Calculated properties

With DFT-r2SCAN, we obtain for the MgIn₈(110) surface in I4/mmm (terminated by 3 In over MgIn₂) an electron work function of 4.13 eV. Calculations on the Ca₄AuSnN₂(010) surface in Amm2 (5.2 Å thick layer) with optB88-vdW yield an electron work function of 3.18 eV. Calculations on the Hf₂Zr₇(101̄0) surface in P6̄2m (14.9 Å thick layer) with r2SCAN+SOC yield an electron work function of 4.20 eV. Calculations on a (001)-oriented slab of Mg₆Pt₅Ag (thickness ≈ 14 Å, indexed as {101} in the underlying tetragonal cell) with DFT (LDA) yield an electron work function of 4.46 eV. Calculations on the TiAl₂(010) surface in Pmmn (9.4 Å thick layer) with BLYP yield an electron work function of 3.61 eV. Calculations on the Sr₂Pd₃Ge(011̄2) surface in R3̄m (terminated by Sr over 2 Pd) with DFT-r2SCAN yield an electron work function of 2.27 eV. Calculations on the La₂Fe₂I(101̄3) surface in P6₃/mmc (terminated by I over LaFe) with r2SCAN+rVV10 yield an electron work function of 2.92 eV. Calculations on the (105) surface of Sc5AsS4 in Immm (ending in Sc5AsS4 over Sc5AsS4) with DFT-r2SCAN yield an electron work function of 2.90 eV. With DFT-r2SCAN, we obtain for the (0001) surface of Ta7Nb2 in P-3m1 (ending in half a plane of Nb over Ta) an electron work function of 3.76 eV. Calculations on the NbCuGa₂(100) surface in P4/mmm (terminated by CuGa over NbGa) with DFT-r2SCAN yield an electron work function of 4.47 eV. Calculations on the Ti₂V₂C₃(311̄) surface in C2/m (terminated by V over Ti₂C₃) with DFT-r2SCAN yield an electron work function of 4.14 eV.